| compound | space group | theory | result |
|---|---|---|---|
| 4BS (Pb5O4(SO4)) | - | r²SCAN | unit cell volume (Z = 4) 1020 Å³ |
| ZnSiF6 | R-3 | r2SCAN+D4+SOC | unit cell volume (hexagonal axes, 24 atoms) 259.7 Å³ |
| Cu3Al3SiSe8 | P-4, no. 81 | r²SCAN | unit cell volume 334.7 Å³; number of atoms in the cell 15 |
| NaGaAs | C2/m, no. 12 | HSE | unit cell volume (Z = 4) 281.0 Å³ |
| Cu3PSe4 | I-42m, no. 121 | r²SCAN | unit cell volume (16 atoms) 327.0 Å³ |
| Zn5CdS2SeTe3 | Cm, no. 8 | Stillinger-Weber (force field) | unit cell volume (24 atoms) 609.4 Å³; volume per atom 25.39 Å³ |
| AlVO4 | Cmcm | r2SCAN+U | unit cell volume 258.2 Å³; number of atoms in the cell 24; volume per atom 10.76 Å³ |
| RaNiH4 | Cmcm | r²SCAN | unit cell volume 295.4 Å³; number of atoms in the cell 24 |
| Na4HF3 | Pm-3m, no. 221 | PET-OMAD-S (machine-learned potential) | unit cell volume (Z = 1) 102.0 Å³ |
| HgCl | I4/mmm, no. 139 | r2SCAN+D3(BJ) | unit cell volume (8 atoms) 218.0 Å³; volume per atom 27.25 Å³ |
| Sc2IrAgAl4 | Amm2, no. 38 | GGA-PBEsol | unit cell volume 276.7 Å³; number of formula units Z 2 |
| ZnZr2 | Fmmm, no. 69 | PET-OMAD-S (machine-learned potential) | unit cell volume 236.1 Å³; number of formula units Z 4 |